formula; symmetry; case; theory; remark; result
KHPo; Pm; -; r²SCAN+rVV10; -; "bare conduction-electron plasma energy Ep 3.33 eV; lowest principal unscreened plasma frequency 0.70 eV; lowest volume plasmon energy Ep 2.94 eV; onset of interband transitions 3.66 eV; width of the transparent window on the high-energy side of the plasmon 0.71 eV; solar absorptance of an opaque sample 64 %"
Co5Al; Cmmm; -; r2SCAN; -; "C44 57.9 GPa; C55 160 GPa; C66 156 GPa"
BaBiPd; Pnma, no. 62; -; r2SCAN; -; magnetic moment per atom 0.00 μ_B/atom
As₂BiCa₄Mg₂Sb; Cm, no. 8; +1% uniaxial strain along [001]; LAK; -; orientationally averaged effective hole mass (harmonic average) 0.403 m_0
La₄Ni₂Ru; I-42d, no. 122; -; r2SCAN; -; "number of electrons in occupied 4d states per Ru atom 7.4; Ru 4d-band center vs. EF (occupied states) -1.95 eV"
InLaS₂; R-3m, no. 166; on the lattice of LaAuS2; PBEsol; -; calculated band gap Eg 0.00 eV
O₆SbScSr₂; I4/m, no. 87; +1.6% biaxial strain in the (110) plane; PBEsol; -; calculated min. direct gap 3.559 eV
gallium monoarsenide; -; boron-gallium pair (BGa–GaAs); r2SCAN; "B_Ga–Ga_As(-2) can rearrange into a lower defect; B_Ga–Ga_As can rearrange into a lower defect"; ε(-/2-) − Ev 0.58 eV
InPd₈Y₃; R3m, no. 160; -; r2SCAN; -; "nearest-neighbour Pd–Pd distance 2.67 angstrom; minimum palladium–indium bond distance d_min 2.99 angstrom; minimum yttrium–palladium bond distance d_min 3.02 angstrom"
Ag₄Te₄Ti; I-42m, no. 121; at 300 K; r²SCAN+rVV10; -; "phonon frequency below which 50% of the heat is carried for a grain size of 100 nm 21 cm^-1; phonon frequency below which 90% of the heat is carried for a grain size of 100 nm 66 cm^-1"
CuSe₂Y; C2/m, no. 12; yttrium vacancy (VY), in the growth that favours it most; r²SCAN with HSE06 band edges; -; "energy of formation for net charge +1 with the electron chemical potential at the VBM 2.74 eV; energy of formation for net charge -1 with the electron chemical potential at the VBM 3.32 eV; energy of formation for net charge -3 with the electron chemical potential at the VBM 3.93 eV"
GeSi; P4₁22, no. 91; (001) surface, 4.2 Å film, hydrogen-capped; PBEsol; -; valence band maximum below the vacuum level 5.47 eV